1. Y2RuIr3Ga4 in P-4m2: r2SCAN meta-GGA formation energy -0.72 eV per atom
2. C6H12F6N2OSi in P21: r²SCAN + spin-orbit coupling r2SCAN gap with the coupling 5.01 eV